Computed values

With r2SCAN+rVV10, we obtain for amorphous Sn53Zn22Si15In10 oxide (remark: a learned potential made the glass) a harmonic heat capacity (100 K) of 0.177 J/(g K), a harmonic heat capacity (150 K) of 0.261 J/(g K), a harmonic heat capacity (200 K) of 0.328 J/(g K), a harmonic heat capacity (250 K) of 0.378 J/(g K), a harmonic heat capacity (300 K) of 0.416 J/(g K) and a harmonic heat capacity (400 K) of 0.466 J/(g K).

With DFT (r2SCAN), we obtain for ordered Ba0.5Sr0.5PdTl2 in Amm2 an energy of formation of -0.50 eV per atom.

With r2SCAN+U shifted to the HSE06 gap, we obtain for Zn2Mn3O8 in Pmn2_1 a refractive index at 589 nm (along a) of 2.56, a refractive index at 589 nm (along b) of 2.57 and a refractive index at 589 nm (along c) of 2.35.

Calculations on CsRbAgCl3 in P21/m with r2SCAN+rVV10 yield a distance to the next valence band of 0.00 eV.

Calculations on phosphorus replacing sulfur in AuAsS in Pca2_1 (in the growth that favours it most) with r2SCAN+rVV10 with HSE06 band edges yield a formation energy with Fermi level at valence band top (charge 0) of 0.94 eV and a formation energy with Fermi level at valence band top (charge -1) of 1.09 eV.

With PET-OMAD-S+D3(BJ) (machine-learned potential), we obtain for BeZnS2 in Pmc2_1 a lowest optical phonon at the zone centre (negative if imaginary) of 76.43 cm⁻¹, a mean lattice thermal conductivity at 300 K of 25.22 W/(m K) and a mean lattice thermal conductivity at 300 K with a single isotope of each element of 27.27 W/(m K).

With r2SCAN+rVV10, we obtain for Ba2Ge2Te5 in Pna2_1 an electron mass (along c) of 0.26 m_e, an electron mass (along b) of 0.85 m_e and an electron mass (along a) of 0.85 m_e.

With r2SCAN+rVV10, we obtain for Y6ScTe8 in Fm-3m a states at the Fermi level per eV per atom of its element (Y 4d) of 0.70, a states at the Fermi level per eV per atom of its element (Sc 3d) of 1.73, a states at the Fermi level per eV per atom of its element (Te 5s) of 0.004 and a states at the Fermi level per eV per atom of its element (Te 5p) of 0.066.

Calculations on NiCuZn2 in Fm-3m with DFT (r2SCAN) yield an electrons per atom (filled shells, Ni 3d) of 9.1, a band centre from the Fermi level (filled shells, Ni 3d) of -1.69 eV, an electrons per atom (filled shells, Cu 3d) of 9.8, a band centre from the Fermi level (filled shells, Cu 3d) of -3.45 eV, an electrons per atom (filled shells, Zn 3d) of 10 and a band centre from the Fermi level (filled shells, Zn 3d) of -7.58 eV.

With r2SCAN+rVV10 shifted to the HSE06 gap, we obtain for KCdScBr6 in P-31c a refractive index at 589 nm (across c) of 1.91 and a refractive index at 589 nm (along c) of 1.87.

Calculations on n-type conduction in rubidium aluminate in Fd-3m with r2SCAN + spin-orbit coupling yield a Seebeck coefficient at 600 K (doping 1e+18 per cm³) of -464 μV/K, a Seebeck coefficient at 600 K (doping 1e+19 per cm³) of -270 μV/K and a Seebeck coefficient at 600 K (doping 1e+20 per cm³) of -104 μV/K.

With r2SCAN with HSE06 band edges, we obtain for La vacancy in La(CN2)F in Cmcm (in equilibrium with the phases into which the crystal would decompose) (remark: further charges may be stable) a formation energy with Fermi level at valence band top (charge +1) of 9.26 eV, a formation energy with Fermi level at valence band top (charge 0) of 9.88 eV, a formation energy with Fermi level at valence band top (charge -1) of 10.37 eV, a formation energy with Fermi level at valence band top (charge -2) of 11.03 eV and a formation energy with Fermi level at valence band top (charge -3) of 12.27 eV.